* Cu1 Pt2 Sr2 in Immm, #71: r2SCAN mean Bader atomic volume of strontium 18.9 Å3, mean Bader atomic volume of platinum 28.2 Å3, mean Bader atomic volume of copper 19.3 Å3
* C1 O2 in P4_2/mnm, #136, at 6 GPa: r²SCAN+rVV10 calculated density 2.301 g/cm3, mean NN distance 1.158 Å, closest interatomic contact involving carbon 1.158 Å; vs measured: C1 O2 (dry ice, Pa-3) at ambient pressure: density 1.563 g/cm³
* Ga1 Tl2 Zr1 in I4/mmm, #139: OFR2 average volume per atom 21.4 Å^3/atom
* Pt2 Sn3 in P6_3/mmc, #194: r2SCAN Pt 5d PDOS per atom integrated over occupied states 9.0, occupied Pt 5d band centre relative to EF -3.92 eV, Sn 5s PDOS per atom integrated over occupied states 1.5, occupied Sn 5s band centre relative to EF -7.66 eV, Sn 5p PDOS per atom integrated over occupied states 2.5, occupied Sn 5p band centre relative to EF -3.98 eV
* α-PbBiVO5, -1% uniaxial strain along [001]: PBEsol wavenumber of the lowest-lying optical phonon at the Brillouin zone centre (negative if imaginary) 44.04 1/cm, ⟨ε∞⟩ 5.361, polarization-averaged long-wavelength refractive index 2.315
* Ba2 La2 O5 in Pnma, #62: r2SCAN vibrational free energy at 50 K 38 meV per atom, vibrational free energy at 100 K 34 meV per atom, vibrational free energy at 200 K 16 meV per atom, vibrational free energy at 298 K -12 meV per atom, vibrational free energy at 600 K -139 meV per atom, vibrational free energy at 1000 K -366 meV per atom
* BaAg2(121) grown on Zr2N2S(0001): r²SCAN+rVV10 (remark: this method failed a lab check: work of separation) work of separation 0.96 J m-2
* C1 Ti2 Zn1 in P6_3/mmc, #194: r2SCAN reflectivity for light of wavelength 450 nm 50 %, reflectivity for light of wavelength 550 nm 37 %, reflectivity for light of wavelength 633 nm 41 %, reflectivity for light of wavelength 650 nm 42 %